compound	symmetry	case	method	remark	result	measured
MgZrCdTl	Pmmm	-	r²SCAN	-	Mg–Cd nearest-neighbor distance 3.08 Å; Zr–Tl nearest-neighbor distance 3.08 Å	-
Sc4Co2Ru	No. 166	-	r²SCAN+SOC	-	orbital contribution to the Ru magnetic moment with spins oriented along the c axis 0.003 μB; local orbital moment on Ru for spin quantisation along the a axis 0.005 μB	-
Ir4NiPd4	Imm2	-	HSEsol	-	calculated E_gap 0.0 eV	-
LaPdAuZn	No. 160	-	r²SCAN	-	EFG Vzz (La) -7.36 ×10²¹ V/m²; η of the EFG at La 0.00; La quadrupolar coupling magnitude 36.7 MHz; frequency of the uppermost La NQR line 7.86 MHz; EFG Vzz (Pd) 8.75 ×10²¹ V/m²; η of the EFG at Pd 0.00	-
Sc2AuSe	No. 166	-	r²SCAN	-	optical reflectivity R at 450 nm 34 %; optical reflectivity R at 550 nm 45 %; optical reflectivity R at 633 nm 49 %; optical reflectivity R at 650 nm 47 %	-
MgAgAs-type YbPdSb	-	-	HISS	-	average DOS within approximately ±0.4 eV of the Fermi level 0.725 states/eV per atom	-
Sr2CrWO6	No. 14	-	r²SCAN+U	-	average partial charge on strontium by Bader partitioning 1.63 e; average partial charge on chromium by Bader partitioning 1.90 e; average partial charge on tungsten by Bader partitioning 2.83 e; average partial charge on oxygen by Bader partitioning -1.33 e	-
ScP3O9	Cc	-	r²SCAN	signs depend on the cell's orientation	piezoelectric modulus e31 0.01 C/m²; piezoelectric modulus e32 -0.04 C/m²; piezoelectric modulus e33 0.07 C/m²; piezoelectric modulus e35 0.06 C/m²	-
TiNi14Cu	No. 123	-	r²SCAN	-	unscreened plasma frequency 3.74 eV; root mean square (RMS) electron velocity on the Fermi surface 2.24 ×10⁵ m/s; figure of merit ρ0λ 10.9 ×10⁻¹⁶ Ω m²; lowest free-carrier plasma energy 3.08 eV; ħω_p (max) 4.02 eV; product of resistivity and electron mean free path along the most favourable axis 10.1 ×10⁻¹⁶ Ω m²	-
trimanganese silicide	No. 223	P = 8 GPa	PBEsol+DMFT	-	maximum dynamically screened moment of a d shell in the paramagnetic state 0.647 μB; maximum short-time (τ = 0) d-shell moment 2.023 μB; quasiparticle mass renormalisation 1.729	-
D03 Fe3Si(111) on a rhombohedral Bi2Te3(0001) substrate	-	-	r²SCAN+rVV10	-	shortest interatomic distance across the interface 2.58 Å	-
BaSn2O2(OH)2	No. 11	-	r²SCAN+rVV10	-	ρ 4.99 g/cc; energy relative to competing phases 30 meV/atom; cohesive energy 4.56 eV per atom	-
Pb4BiO4(PO4)	No. 2	-	r²SCAN+rVV10	-	ΔEf -1.7 eV per atom	-
La2Ir3CuSb4	No. 115	-	r²SCAN	-	absorption cross section per particle volume (C_abs/V) for a small sphere immersed in water, 400 to 700 nm 16 μm²/μm³; absorption cross section per particle volume (C_abs/V) for a small sphere immersed in water, 700 to 1350 nm 8.7 μm²/μm³	-
Ta3WMo	No. 12	-	r²SCAN	-	unscreened Drude ħω_p 6.02 eV; unscreened plasma energy (minimum over polarisation directions) 5.60 eV; −ε1/ε2 at 633 nm 0.02; solar absorptance of an opaque sample 36 %; visible light transmittance of a 10 nm film 21 %; ⟨ε2^inter⟩ (800–2500 nm) 36	-
Sr2HfO4	P42/ncm	-	r²SCAN	-	elastic tensor component C11 195 GPa; elastic tensor component C12 106 GPa; elastic tensor component C13 87.0 GPa; elastic tensor component C33 214 GPa; elastic tensor component C44 61.1 GPa; elastic tensor component C66 99.7 GPa	-
Sr2NbMoO6	No. 14	-	r²SCAN+U	-	average partial charge on strontium by Bader partitioning 1.63 e; average partial charge on niobium by Bader partitioning 2.82 e; average partial charge on molybdenum by Bader partitioning 2.00 e; average partial charge on oxygen by Bader partitioning -1.35 e	-
Sc5Si3	No. 193	-	r²SCAN	-	single-axis rms displacement u_rms (Sc, 298 K) 0.080 Å; single-axis rms displacement u_rms (Si, 298 K) 0.083 Å	-
Hf3ZrCN3	No. 221	-	r²SCAN	-	wavelength of the reflectance dip 420 nm; reflectivity at the dip 11 %	-
strontium disulfide	No. 62	-	PBEsol	-	V/N 27 A^3/atom	-
strontium magnesium tungstate	No. 12	-	r²SCAN	-	ρ 6.43 g/cc; energy relative to competing phases -48 meV/atom; cohesive energy 6.05 eV per atom	-
ErCu4Au	No. 216	-	r²SCAN	-	absorption cross section per particle volume (C_abs/V) for a small sphere immersed in water, 400 to 700 nm 17 μm²/μm³; absorption cross section per particle volume (C_abs/V) for a small sphere immersed in water, 700 to 1350 nm 8.9 μm²/μm³	-
Mg4PdIn2	No. 65	-	r²SCAN	-	absorption cross section per particle volume (C_abs/V) for a small sphere immersed in water, 400 to 700 nm 13 μm²/μm³; absorption cross section per particle volume (C_abs/V) for a small sphere immersed in water, 700 to 1350 nm 4.2 μm²/μm³	-
Y8C3As2	No. 12	-	r²SCAN	-	ΔEf -0.7 eV per atom	-
sapphire (alumina)	-	Cu in an interstitial position neighboring a C dopant on an O site	r²SCAN	C_O–Cu_i(+8) may not be converged; C_O–Cu_i(+7) may not be converged; the host may rearrange around C_O–Cu_i(+7); a level of C_O–Cu_i may be missing	(7+/8+) transition level above the valence band -0.59 eV	-
Y2Pd3ZnSi4	No. 115	under biaxial strain of -1% in the (001) plane	r²SCAN	-	average DOS within approximately ±0.2 eV of the Fermi level 0.298 states/eV per atom; mean in-plane normal stress in the tension-positive convention -0.389 GPa	-
Tl2Ba2CaCu2O8	I4/mmm	-	r²SCAN	-	a-axis length 3.849 Å; cell parameter along the c axis 29.969 Å	a = 3.856 Å (Tl-2212, oxygen content 8+delta)
Ba2BiSbS5	Cmc21	-	HSE06+SOC	-	relaxation-time-normalized electrical conductivity of the undoped crystal parallel to the a axis at 300 K 0.032 ×10¹⁸ per Ω m s; relaxation-time-normalized electrical conductivity of the undoped crystal parallel to the a axis at 600 K 0.62 ×10¹⁸ per Ω m s; relaxation-time-normalized electrical conductivity of the undoped crystal parallel to the a axis at 900 K 2.1 ×10¹⁸ per Ω m s; intrinsic b-axis conductivity normalised by the relaxation time τ at 300 K 0.024 ×10¹⁸ per Ω m s; intrinsic b-axis conductivity normalised by the relaxation time τ at 600 K 0.42 ×10¹⁸ per Ω m s; intrinsic b-axis conductivity normalised by the relaxation time τ at 900 K 1.2 ×10¹⁸ per Ω m s	-
KCeInSe3	No. 11	-	r²SCAN+rVV10	-	magnetic polarization J 0.046 T; spin polarisation at the Fermi level 92 %	-
SrPt2InSn	P4/nmm	-	r²SCAN	-	unscreened plasma frequency 4.85 eV; root mean square (RMS) electron velocity on the Fermi surface 6.30 ×10⁵ m/s; figure of merit ρ0λ 13.7 ×10⁻¹⁶ Ω m²; lowest free-carrier plasma energy 4.01 eV; ħω_p (max) 5.22 eV; product of resistivity and electron mean free path along the most favourable axis 11.6 ×10⁻¹⁶ Ω m²	-
CuMg4O5	No. 1	-	r²SCAN+U	-	ΔEf -2.6 eV per atom	-
(110)-oriented Al8SbAs7 surface	No. 216	Al4As4-terminated, with Al4SbAs3 beneath, from the bulk band edges	HSE06	-	valence band maximum below the vacuum level 5.5 eV	-